Computed values

- gold tin arsenide Au2SnAs (R-3m, #166): DFT (r2SCAN) heat of formation 0.03 eV/atom